crystal & space group & functional & remark & result \\
\hline
Ga4VO8 (gallium vanadium oxide) & C2/m, no. 12 & HSE06 & - & volume of the conventional unit cell (Z = 2) 285.7 Å³; volume per atom 10.99 Å³ \\
MoWSSe3 & P3m1, no. 156 & GFN1-xTB (tight binding) & doubtful: it relaxed to a cell whose proportions differ from the given one's by over 8% & volume of the conventional unit cell 112.5 Å³; number of formula units Z 1 \\
Mg3ZnHf4N8 (magnesium zinc hafnium nitride) & C2, no. 5 & HSE06 & - & volume of the conventional unit cell 442.5 Å³; number of atoms in the cell 32 \\
thio-LISICON Li4GeS4 & - & HSEsol & - & volume of the conventional unit cell (36 atoms) 652.7 Å³ \\